DFT-PBEsol run on GaAl2N3 (C222) finished: V/N = 10.8 Å³/atom
r2SCAN+rVV10 run on Ba2Ni3 (P-3m1) finished: lightness (L*) = 74, a* coordinate in CIELAB color space = 0.00, yellowness (b*) = -1, chroma in the CIE L*a*b* colour space = 1
DFT-r2SCAN run on Zr2AgIn2 (C2/m) finished: 5p orbital population per In atom (occupied states) = 2.3, occupied In 5p band centre relative to EF = -3.04 eV
a learned potential run on amorphous Ge39Si13Se48 finished: specific mass = 4.206 g/cc, number density = 36.245 atoms/nm³, average coordination number = 3.045
DFT-r2SCAN run on Ba2Pd4AgGa3 (P-4m2) finished: Vzz(Ba) = 1.65 ×10²¹ V/m², asymmetry parameter of the electric field gradient at Ba = 0.60, Ba quadrupolar coupling magnitude = 9.44 MHz, highest NQR transition frequency for Ba = 5.00 MHz, Vzz(Ag) = 4.47 ×10²¹ V/m², asymmetry parameter of the electric field gradient at Ag = 0.00
r2SCAN with hybrid band edges run on a-Ti0.8Mg0.2O1.8 on GaN (remark: a learned potential made the glass) finished: valence band lineup (GaN measured from Ti0.8Mg0.2O1.8) = 1.07 eV
r2SCAN+rVV10 run on C6H8N10 (P21/c) finished: pressure coefficient of the band gap dE_g/dP = -240 meV/GPa, computed band gap volume deformation potential = 2.00 eV, computed volume deformation potential of the minimum direct band gap = 2.99 eV, bulk modulus of elasticity = 8.4 GPa
SCAN run on SrTiIrGa (F-43m) finished: V/N = 17.7 Å³/atom
DFT-r2SCAN run on YNi4In (F-43m) finished: Vzz(Y) = 0.00 ×10²¹ V/m², Vzz(Ni) = -3.39 ×10²¹ V/m², asymmetry parameter of the electric field gradient at Ni = 0.00, Ni quadrupolar coupling magnitude = 13.3 MHz, highest NQR transition frequency for Ni = 6.64 MHz, Vzz(In) = 0.00 ×10²¹ V/m²
DFT-HSE06 run on ordered PbZr0.5Ti0.5O3 (R3m), Ru(Ti) finished: zero-phonon line (ZPL) for hole capture at q = -1 = 2.06 eV, relaxation energy for hole capture in charge state -1 = 0.79 eV, mean energy of the phonons coupled to hole capture by a centre of charge -1 = 71 meV, crossing-point barrier for nonradiative multiphonon hole capture by the center in charge state -1 = 0.51 eV, vertical emission energy for radiative hole capture by the -1 state = 1.27 eV, full width at half maximum of the emission band at 300 K for hole capture at charge -1 = 0.60 eV
DFT-HSE06 run on amorphous Ta2O5, interstitial F (remark: this method failed its lab check; a learned potential made the glass) finished: standard deviation of the (0/-1) charge transition level above the VBM across sites = 0.21 eV
r2SCAN+rVV10 run on CsK2Sb2Br9 (P-3m1) finished: conduction-band effective mass parallel to the ab plane = 0.46 m0, c-axis electron effective mass = 0.37 m0
r2SCAN with HSE06 band edges run on B2CS (I-42d), Va(S), defect formation energy minimized over growth conditions (remark: further charges may be stable) finished: E_form at the VBM (q = +2) = 1.49 eV, E_form at the VBM (q = +1) = 1.85 eV, E_form at the VBM (q = 0) = 2.74 eV
r2SCAN+U run on KPb2MgZnV3O12 (Cc) finished: formation energy per atom = -2.23 eV/atom
DFT-HSE06 run on Tl2CdBr3Cl (Immm) finished: computed lowest direct bandgap = 3.45 eV, computed E_gap with SO coupling = 3.07 eV, computed smallest direct gap including spin–orbit coupling (SOC) = 3.36 eV
HSE06 + spin-orbit coupling run on ordered Mg0.25Zn0.75O (Cm), free holes finished: (PF/τ)_max (300 K) = 16 ×10¹⁰ W/(m K² s), (PF/τ)_max (600 K) = 41 ×10¹⁰ W/(m K² s), (PF/τ)_max (900 K) = 60 ×10¹⁰ W/(m K² s)
r2SCAN+U run on Fe3Cm(BO3)4 (R32) finished: mean Bader basin volume V_Bader of Fe = 7.6 Å^3, average QTAIM atomic volume of Cm = 17.0 Å^3, mean Bader basin volume V_Bader of B = 1.5 Å^3, mean Bader basin volume V_Bader of O = 13.1 Å^3
DFT-HSE06 run on Pd2Ga3 (P-3m1) (remark: without LO-TO splitting) finished: top zone-centre optical mode = 214 cm⁻¹
DFT-HSE06 run on 4H-carborundum, Mg(Si)–Ti(Si) pair (remark: another spin is within 0.1 eV) finished: net magnetic moment of the defect with charge +1 = 3 μ_B, net magnetic moment of the defect with charge 0 = 2 μ_B
DFT-r2SCAN run on ordered Zr0.5Ti0.5Co2 (F-43m) finished: V/N = 13.2 Å³/atom
r2SCAN+rVV10 run on Tl2Mg2USe6 (C2/m) finished: mean Bader basin volume V_Bader of Tl = 30.8 Å^3, mean Bader basin volume V_Bader of Mg = 6.2 Å^3, mean Bader basin volume V_Bader of U = 18.6 Å^3, mean Bader basin volume V_Bader of Se = 34.5 Å^3
r2SCAN+rVV10 run on melt-quenched amorphous 75.8SiO2·17.4B2O3·6.8Al2O3 (remark: a learned potential made the glass; the cells have voids; this method failed its lab check; its conductivities tend to be low) finished: Allen–Feldman κ at 100 K = 0.406 W/m-K, Allen–Feldman κ at 150 K = 0.562 W/m-K, Allen–Feldman κ at 200 K = 0.674 W/m-K, Allen–Feldman κ at 250 K = 0.757 W/m-K, Allen–Feldman κ at 400 K = 0.910 W/m-K, Allen–Feldman κ at 500 K = 0.968 W/m-K
DFT-r2SCAN run on La3Rh2Pd2Ge4 (Immm) finished: ε′(633 nm) = 2.2, imaginary part of the dielectric function at 633 nm = 12
DFT-r2SCAN run on La7BiTa8O8N16 (Fmm2), (101) surface finished: surface energy σ = 1.39 J m-2
DFT-r2SCAN run on Sc5Si2S2 (Cmce) (remark: metallic, and in good metals electrons carry most of the heat) finished: Pugh ratio (K/G) = 1.73, longitudinal acoustic velocity = 6.88 km s⁻¹, transverse sound velocity = 3.93 km s⁻¹, average elastic wave velocity vm = 4.36 km s⁻¹, Debye characteristic temperature = 495 K, minimum lattice thermal conductivity = 1.2 W/m-K
r2SCAN+rVV10 run on 3R-TaSe2 (R3m) finished: bulk modulus = 47 GPa; vs experimental value: TaSe2 (phase not stated): bulk modulus 44 GPa
DFT-r2SCAN run on AgMgF3 (Pnma) finished: one-dimensional r.m.s. amplitude of vibration of silver atoms at 298 K = 0.119 Å, one-dimensional r.m.s. amplitude of vibration of magnesium atoms at 298 K = 0.081 Å, one-dimensional r.m.s. amplitude of vibration of fluorine atoms at 298 K = 0.123 Å
DFT-HSE06 run on CuMoO4 (Cmcm) finished: computed bandgap = 3.67 eV
DFT-r2SCAN run on Ce4GaSbS9 (Aea2) finished: net magnetization = 0.27 μB per atom
DFT-r2SCAN run on strontium closo-dodecaborate (P31c) finished: distance to the convex hull = 0.0 meV per atom, energy of cohesion = 4.55 eV/atom, volumetric mass density = 1.55 g/cc
DFT-r2SCAN run on KV4O10 (Cmcm) finished: net magnetization = 0.00 μB per atom
r2SCAN+D3 run on KZn4(BO3)3 (P2/c) finished: lattice parameter a = 6.831 Å, b = 4.979 Å, c-axis lattice parameter = 12.380 Å, β angle = 91.96 degrees